Crystal, Space group, Case, Method, Remark, Result
monoclinic nickel formate dihydrate, "P2_1/c, No. 14", -, r2SCAN+U+rVV10, -, me* 43.00 m₀
PdZnAl4, I41/amd, -, r2SCAN, -, absorption cross section per unit volume of a small sphere in water from 400 to 700 nm 13 μm²/μm³; absorption cross section per unit volume of a small sphere in water from 700 to 1350 nm 6.2 μm²/μm³
tetragonal Ti5NiIr4 intermetallic, "P4/mmm, No. 123", -, r2SCAN, "metallic, and in good metals electrons carry most of the heat", bulk-to-shear modulus ratio 2.90; longitudinal elastic wave velocity (vl) 5.24 km s⁻¹; shear wave velocity 2.55 km s⁻¹; average sound velocity 2.86 km s⁻¹; Debye temperature 349 K; minimum lattice thermal conductivity κ_min 0.96 W/m·K
monoclinic Bi1 O4 Te1, "C2, No. 5", "S substitutional on O, Wyckoff position 4c at (0.1, 0.3, 0.36), growth conditions giving the defect its lowest formation energy", r2SCAN with HSE06 band edges, further charges may be stable, "defect formation energy ΔHD,q (q = +4, EF = EV) -1.52 eV; defect formation energy ΔHD,q (q = +1, EF = EV) 3.73 eV; defect formation energy ΔHD,q (q = 0, EF = EV) 4.66 eV"
Zr2VC3, I4/mmm, -, PET-OMat-S (machine-learned potential), -, lowest zone-centre optic mode frequency (negative when imaginary) 154.8 cm-1
RbLiCl2, Cmcm, -, r2SCAN, -, magnetic moment per atom 0.00 μB/atom
orthorhombic H3 Na1 O2, "Pbca, No. 61", "neutral vacancy on the H sublattice (site 3 of 3), vs. pure elements, 48 atoms/cell", LDA, doubtful: it includes the strain energy of another functional's geometry, formation enthalpy 3.55 eV
amorphous Zr60Ta23Ge17 oxide, -, -, r2SCAN, a learned potential made the glass, static relative permittivity εr 19.784
Mn2Ir, Pnma, -, r2SCAN, -, average Bader charge of Mn 0.63 e; average Bader charge of Ir -1.25 e
cinnabar-type mercury selenide, -, Ag substitutional on Hg, "r2SCAN+rVV10, against HSE06's band edges", -, position of the defect's donor level below E_CBM 1.19 eV; acceptor level above the VBM 0.24 eV; depth of the defect's deepest level from the nearer band edge 0.24 eV
CdSb-type zinc monoantimonide(001) slab, -, "terminated by Zn over Sb, from the bulk band edges", HSE06, -, surface ionisation energy 4.53 eV
rhombohedral Hg3 Mg1 S2 Te2, "R3m, No. 160", under biaxial strain of +2% in the (0001) plane, MACE-MPA-0 (machine-learned potential), -, mean atomic volume 32.4 Å^3/atom
MgZr3N, Pmmm, -, r2SCAN, "metallic, and in good metals electrons carry most of the heat", Wiedemann–Franz electronic thermal conductivity at 300 K 20 W/m·K; bulk-to-shear modulus ratio 2.44; longitudinal elastic wave velocity (vl) 5.40 km s⁻¹; shear wave velocity 2.78 km s⁻¹; average sound velocity 3.11 km s⁻¹; Debye temperature 346 K; minimum lattice thermal conductivity κ_min 0.85 W/m·K
tetragonal As1 O8 V1 Y2, "I-4m2, No. 119", -, r2SCAN, -, Fröhlich polaron constant α of conduction electrons 3.95; polaron binding energy for electrons 276 meV; electron polaron effective mass 5.8 m₀; Frohlich coupling strength for holes 5.66; averaged LO-phonon energy ELO 66 meV
cubic VCr2 intermetallic, "Fd-3m, No. 227", -, revTPSS, -, E_f 0.07 eV/atom
tetragonal Sc2CoNiC (scandium cobalt nickel carbide), "P4/mmm, No. 123", -, r2SCAN, -, avg. spin mag. moment per Co (own + induced) 1.25 μB